First-principles data

ZrPdHg2 [P4/mmm, #123] / DFT (LDA) / volume of the conventional unit cell: 74.89 Å³ / number of formula units Z: 1
Cs2RbKCl2F2 [P2/m, #10] / PBEsol+D3(BJ) / unit cell volume: 241.6 Å³ / number of formula units Z: 1
In2GaP3 [Cm, #8] / DFT (LDA) / conventional cell volume (Z = 4): 551.9 Å³
In2N [P3m1, #156] / r2SCAN+rVV10 / volume of the unit cell (12 atoms): 230.8 Å³
YAuGe [Imm2, #44] / DFT-r2SCAN / cell volume V (12 atoms): 249.5 Å³
TiCrSb2 [P-3m1] / DFT-PBEsol / unit-cell volume (4 atoms): 81.14 Å³
Nb2HfCN2 [I4/mmm] / PET-OMAD-S (machine-learned potential) / unit cell volume: 132.4 Å³ / number of atoms in the cell: 12 / volume per atom: 11.03 Å³
Ni5Cu2 [C2/m, #12] / DFT-HSE06 (remark: doubtful) / cell volume (14 atoms): 161.2 Å³
In4GaP4As [I-4m2, #119] / PET-MAD-S 1.6 (machine-learned potential) / cell volume V (20 atoms): 501.3 Å³ / volume per atom: 25.06 Å³
Cd3Zn3Se2Te4 [Pm, #6] / DFT-PBEsol / unit-cell volume: 347.2 Å³ / number of formula units Z: 1
RbCoMn2O6 [P-31m] / r2SCAN+U / cell volume V (Z = 1): 140.7 Å³
1T-hafnium(IV) selenide / PBE+D3(BJ) / unit cell volume: 72.63 Å³ / number of atoms in the cell: 3
beta-TiCu3 / BEEF-vdW / unit cell volume: 106.2 Å³ / number of formula units Z: 2 / volume per atom: 13.28 Å³
Ca2Pd6Ga [C2/m, #12] / r2SCAN+rVV10 / conventional cell volume: 320.1 Å³ / number of atoms in the cell: 18
FeCoHfSi2 [I-4m2, #119] / DFT-r2SCAN / unit cell volume (Z = 2): 132.1 Å³
ZnB12O14(OH)10 [P21/c, #14] / B3LYP / cell volume V (94 atoms): 876.1 Å³